Calculated properties

When the AlP0.5625Sb0.4375–GaAs heterointerface, coherently strained to (001)-oriented GaAs is calculated with HSE06 + spin-orbit coupling, the calculated first layer's gap is 1.23 eV and the calculated second layer's gap is 1.30 eV.
When GaN/In0.1875Al0.625Ga0.1875N on GaN(0001) is calculated with HSE06 + spin-orbit coupling, the calculated first layer's gap is 3.223 eV and the calculated second layer's gap is 3.664 eV.